Simulation summary

- In2AuCoSb2, (11-20) film, about 9 Å thick (on the ordered crystal's own axes), with Ag for the outermost In: HSE06 (remark: doubtful) work function φ 4.6 eV
- monoclinic TiO (C2/m), temp. 300 K: r2SCAN+U a-axis lattice thermal conductivity of a single 100 nm grain 12 W m-1 K-1, single-grain lattice thermal conductivity κl (b axis, 100 nm grain) 13 W m-1 K-1, c-axis κph within one 100 nm crystallite 10 W m-1 K-1
- Ti2Co2Sn (Cmmm): r²SCAN maximum ρλ over the transport axes 37.5 ×10⁻¹⁶ Ω m²
- RbNpTaO6 (rubidium neptunium tantalum oxide) (Imma): r²SCAN net magnetic moment μ 0.0 μ_B/atom
- Na2MnAlS4 (I-4): r²SCAN hole effective mass mh* in the (001) plane 2.6 m0, m*h,∥c 2.2 m0
- Sc2Zr2CoNiZn2 (I4mm): PBEsol bulk elastic modulus 111 GPa
- Na3Li3MnBr8 (R-3m): r2SCAN+U+rVV10 convex hull distance ΔE_hull 7 meV atom⁻¹, density ρ 3.61 g/cm³
- pyrochlore Tl2Mn2O7: r2SCAN+U convex hull distance ΔE_hull 0.0 meV atom⁻¹, density ρ 8.58 g/cm³, formation enthalpy with spin-orbit coupling -1.407 eV/atom